DFT results

Calculations on AuSiAs (space group R3m, rhombohedral) (ε_[11-20] = -3%, uniaxial) with WC yield a computed E_gap of 0.31 eV.
With r2SCAN+rVV10 with HSE06 band edges, we obtain for the MgTe2(100) (Pa-3)/BAs(110) (F-43m) heterojunction a valence-band edge of the film above that of the substrate of -0.361 eV and a conduction-band edge of the film above that of the substrate of -0.373 eV.